First-principles data

[r²SCAN] ordered CdSe0.5S0.5 in P3m1: unit-cell volume (4 atoms) = 108.2 Å³
[PET-OMat-S (machine-learned potential)] MoWNbSi6 in I4mm: unit-cell volume (Z = 2) = 252.1 Å³
[vdW-DF3-opt2] GaV4S8 in F-43m: unit-cell volume = 879.3 Å³, number of atoms in the cell = 52
[r²SCAN] Ba3Zr2SnO9 in P-3m1: unit-cell volume = 218.9 Å³, number of formula units Z = 1
[HSE06+D3] CaClI in C2/m: unit-cell volume = 430.7 Å³, number of formula units Z = 4, volume per atom = 35.89 Å³
[vdW-DF2] chalcopyrite manganese germanium diarsenide: unit-cell volume = 414.7 Å³, number of atoms in the cell = 16, volume per atom = 25.92 Å³
[r²SCAN+rVV10] MnCu4C2S2 in P1: unit-cell volume = 771.1 Å³, number of formula units Z = 6
[r²SCAN+rVV10] HgAgBa4GeAs in P4/mmm: unit-cell volume = 260.6 Å³, number of atoms in the cell = 8, volume per atom = 32.57 Å³
[r²SCAN+rVV10] ZnSr2AsN in P2_1/m: unit-cell volume = 223.2 Å³, number of atoms in the cell = 10
[LDA] RbScTe2 in P-3m1: unit-cell volume (4 atoms) = 127.9 Å³
[r²SCAN] diiron silicide in P-62m: unit-cell volume (9 atoms) = 103.9 Å³
[r²SCAN+rVV10] In4TeSe2 in Pnnm: unit-cell volume = 817.0 Å³, number of formula units Z = 4
[AM05] Cd2EuP2 in P-3m1: unit-cell volume = 109.9 Å³, number of atoms in the cell = 5, volume per atom = 21.99 Å³
[PBEsol] TaIrNiAl in P4mm: unit-cell volume (4 atoms) = 54.76 Å³, volume per atom = 13.69 Å³
[PBEsol] SrNa2GeCl6 in R3: unit-cell volume (hexagonal axes, Z = 3) = 795.3 Å³, volume per atom = 26.51 Å³
[r²SCANh] MnVO4 in C2/c: unit-cell volume = 288.2 Å³, number of formula units Z = 4
[PBEsol] In3Ga2AlP6 in C222: unit-cell volume (Z = 2) = 544.2 Å³
[r²SCAN+U] CoCs3O4 in Fmm2: unit-cell volume (Z = 4) = 733.8 Å³
[HSE06] HgCsBrICl in P2_1/m: unit-cell volume = 466.6 Å³, number of formula units Z = 2
[r²SCAN] Pt14MoNb in P4/mmm: unit-cell volume = 245.8 Å³, number of atoms in the cell = 16, volume per atom = 15.36 Å³
[PBE] Na4SiSe4 in P-421c: unit-cell volume = 475.2 Å³, number of formula units Z = 2
[r²SCAN+D3(BJ)] HfZr2S4Se2 in P-3m1: unit-cell volume (Z = 1) = 211.6 Å³
[r²SCAN] BaAl3 in Pmmm: unit-cell volume (Z = 4) = 419.4 Å³, volume per atom = 26.21 Å³
[MACE-MPA-0 (machine-learned potential)] rutile platinum dioxide: unit-cell volume (6 atoms) = 67.74 Å³